DFT results

HfAg<sub>2</sub>F<sub>7</sub> (space group C2/c)
functional: r²SCAN
formation energy: -2.7 eV per atom

Al<sub>2</sub>In<sub>4</sub>NAs<sub>5</sub> (space group P3m1)
functional: r2SCAN+D3(BJ)
remark: doubtful: it includes the strain energy of another functional's geometry
formation energy: -0.3 eV per atom